formula	space group	method	remark	result
Y2PdIn	P4/mmm	r²SCAN	-	states at the Fermi level per eV per atom of its element (Y 4d) 0.57; states at the Fermi level per eV per atom of its element (Pd 4d) 0.17; states at the Fermi level per eV per atom of its element (In 5s) 0.025; states at the Fermi level per eV per atom of its element (In 5p) 0.38
Ga3AlN4	R3m	r²SCAN+D3(BJ)-ATM	-	static permittivity 9.3
La7Sc	Fm-3m	r²SCAN	-	electrons per atom (filled shells, La 5d) 2.4; band centre from the Fermi level (filled shells, La 5d) -0.96 eV; electrons per atom (filled shells, La 4f) 0.1; band centre from the Fermi level (filled shells, La 4f) -0.60 eV; electrons per atom (filled shells, Sc 3d) 1.4; band centre from the Fermi level (filled shells, Sc 3d) -0.78 eV
FeAs4	C2221	r²SCAN	-	calculated band gap 0.57 eV
manganese(II) fluoride (110) (P42/mnm)/silicon(111) (Fd-3m) heterojunction, lattice match 4	-	r²SCAN+rVV10 with HSE06 band edges	-	valence offset (film less substrate) -2.51 eV; conduction offset (film less substrate) 1.20 eV
La3Pt2AgIn3	P-62m	r²SCAN	-	electrons per atom (filled shells, Ag 4d) 9.7; band centre from the Fermi level (filled shells, Ag 4d) -5.36 eV; electrons per atom (filled shells, In 5s) 1.2; band centre from the Fermi level (filled shells, In 5s) -5.50 eV; electrons per atom (filled shells, In 5p) 2.1; band centre from the Fermi level (filled shells, In 5p) -2.18 eV
mercury selenogallate	P-42m	TM	-	volume 25.5 Å³/atom
NbZn2Ga	P4/mmm	r²SCAN	-	interband ε2 (0.5 eV) 15; interband ε2 (0.75 eV) 13; interband ε2 (1 eV) 8.4; interband ε2 (1.25 eV) 8.5; interband ε2 (1.5 eV) 11; interband ε2 (2 eV) 15
YCo3GeB	P6/mmm	r²SCAN	-	quadrupole coupling size (Ge) 48.7 MHz; highest NQR line (Ge) 8.12 MHz; field gradient Vzz (B) -0.23 ×10²¹ V/m²; field gradient's asymmetry (B) 0.00; quadrupole coupling size (B) 0.226 MHz; highest NQR line (B) 0.113 MHz
Zn2In2F7	C2/m	r²SCAN	has imaginary modes	most imaginary phonon frequency -194 cm-1
silicon(IV) oxide	P21/c	r²SCAN	-	electron Frohlich coupling 1.72; electron polaron binding 184 meV; electron polaron mass 0.75 m_e; hole Frohlich coupling 4.40; hole polaron binding 491 meV; hole polaron mass 10 m_e
KZnBe3F9	P-6c2	r²SCAN	-	rms displacement along one axis at 0 K (K) 0.067 Å; rms displacement along one axis at 0 K (Zn) 0.044 Å; rms displacement along one axis at 0 K (Be) 0.062 Å; rms displacement along one axis at 0 K (F) 0.068 Å